Calculated properties

- SrMgAgSn2 (I-4m2, tetragonal), +3% uniaxial deformation along [001], cell otherwise fixed: OFR2 density of states within about 0.2 eV of the Fermi level 0.225 states/eV per atom, energy relative to the unstrained cell 6.753 meV/atom, uniaxial stress, positive in tension 2.839 GPa
- TaSn2S6 (R-3), +2.25% shear strain between [11-20] and [0001]: rMGGAC density of states within about 0.2 eV of the Fermi level 0.234 states/eV per atom